With r2SCAN, we obtain for Ag4HfF10 (I4/m) an electric field gradient V_zz at Ag of -10.9 ×10²¹ V/m², an asymmetry parameter of the electric field gradient at Ag of 0.38, an electric field gradient V_zz at Hf of -1.22 ×10²¹ V/m², an asymmetry parameter of the electric field gradient at Hf of 0.00, a Hf quadrupolar coupling magnitude of 99.8 MHz and a highest ν_NQR(Hf) of 21.4 MHz.
With HSE06, we obtain for LuRuIn₅ (P4/mmm) (in the LaRuIn₅ lattice) a calculated E_gap of 0.00 eV.
Calculations on Sn on Ga's site in wurtzite GaP (P63mc) with r²SCAN with HSE06 band edges yield a N_unpaired (q = +1) of 0.00, a N_unpaired (q = 0) of 1 and a N_unpaired (q = -1) of 0.00.
Calculations on B1 magnesium oxide (100)/tetragonal lanthanum copper oxyselenide (100) with r²SCAN+rVV10 with HSE06 band edges yield a valence band offset E_v(MgO) − E_v(LaCuOSe) of -2.22 eV and a conduction band offset E_c(MgO) − E_c(LaCuOSe) of 1.85 eV.
Calculations on Ga₂Al₂PSb₃ (Cm) with PET-MAD-S 1.6 (machine-learned potential) yield a Debye temperature from elastic wave velocities of 293.7 K.
With PET-OMAD-S (machine-learned potential), we obtain for Pb₃Be₃S₂Se₄ (Cm) ([010] axis strained uniaxially by -1.5%) a strain-induced change in total energy of 1.120 meV atom⁻¹ and an axial stress under uniaxial loading (tensile positive) of -0.978 GPa.
With r2SCAN, we obtain for Hf4SiAs (P4/mcc) a plasma energy ħω_p of 3.76 eV, a √⟨v_F²⟩ of 5.50 ×10⁵ m/s, a product of resistivity and mean free path of 21.1 ×10⁻¹⁶ Ω m², an ω_p,min of 2.26 eV, a highest plasma frequency ω_p in any direction of 5.67 eV and a ρλ product along the best axis of 10.1 ×10⁻¹⁶ Ω m².
Calculations on Pt₇Zn₃ (C2/m) with r2SCAN yield a C44 of 95.5 GPa, a C55 of 58.1 GPa, a C66 of 93.9 GPa, a C15 of 15.6 GPa, a C25 of 6.8 GPa and a C35 of -22.1 GPa.